| Formula | Space group | Theory | Result |
|---|---|---|---|
| AuGe4Te5 | I4/mmm, #139 | r²SCAN+rVV10 | volume of the unit cell (20 atoms) 506.2 Å³; volume per atom 25.31 Å³ |
| Ga4Sb3P | P-43m | PBEsol | cell volume V 209.8 Å³; number of formula units Z 1; volume per atom 26.22 Å³ |
| Pd4La2SbAs3 | P-4m2, #115 | r2SCAN | unit cell volume 205.5 Å³; number of atoms in the cell 10 |
| CuLu2N3 | Immm, #71 | PBEsol | cell volume V (12 atoms) 140.2 Å³ |
| Cu2NaRbO4 | P-1, #2 | r²SCAN+rVV10 | cell volume (16 atoms) 233.6 Å³ |
| Ta3Ti | Cmmm | LDA | cell volume V (Z = 2) 134.7 Å³ |
| Ag5Pt | Cmmm | SevenNet-0 (machine-learned potential) | unit cell volume (Z = 2) 210.0 Å³ |
| fcc lanthanum | Fm-3m, #225 | r2SCAN | cell volume (4 atoms) 147.8 Å³; volume per atom 36.95 Å³ |
| C16 NiZr2 | - | PBEsol | cell volume (12 atoms) 212.3 Å³; volume per atom 17.69 Å³ |
| B33 ZrNi | Cmcm | r2SCAN | unit cell volume 132.3 Å³; number of formula units Z 4 |
| NbTi2N3 | Immm, #71 | MACE-MPA-0 (machine-learned potential) | unit cell volume (Z = 2) 119.7 Å³ |
| Pb2CdHgSr4 | R-3m, #166 | r2SCAN | cell volume V (hexagonal axes) 799.7 Å³; number of formula units Z 3; volume per atom 33.32 Å³ |
| SnCrTlS4 | Pm, #6 | r²SCAN+rVV10 | unit cell volume 169.6 Å³; number of formula units Z 1 |
| HfLiSe2 | P-3m1, #164 | r²SCAN+rVV10 | unit cell volume 77.92 Å³; number of formula units Z 1 |
| TaTi3Ge2 | P2/m, #10 | HSE12s+SOC | unit cell volume 95.60 Å³; number of formula units Z 1 |
| bismuth selenoiodide | Pnma, #62 | PBEsol | cell volume (Z = 4) 383.8 Å³ |
| MgHgSeTe | R3m, #160 | PBE | unit-cell volume (hexagonal axes) 382.5 Å³; number of formula units Z 3 |
| Hf4C2SiGe | P-6m2, #187 | MACE-MPA-0 (machine-learned potential) | unit cell volume 126.3 Å³; number of formula units Z 1; volume per atom 15.79 Å³ |
| Al2Ga3ScP6 | C222, #21 | PBEsol | volume of the unit cell (24 atoms) 507.3 Å³ |
| ZnAgP | F-43m, #216 | AM05 | volume of the conventional unit cell 204.7 Å³; number of atoms in the cell 12 |
| Th2C2Sb | C2/m, #12 | r2SCAN | unit-cell volume (Z = 2) 220.2 Å³ |
| AlLiGeTe4 | I-4, #82 | r2SCAN | unit cell volume (14 atoms) 459.9 Å³ |
| MoWTa3B5O20 | I4_1md, #109 | HSE06 | volume of the unit cell 1054 Å³; number of formula units Z 4 |
| Mg4CdSSe4 | I-4m2, #119 | PET-OMAD-S (machine-learned potential) | conventional cell volume 515.6 Å³; number of formula units Z 2 |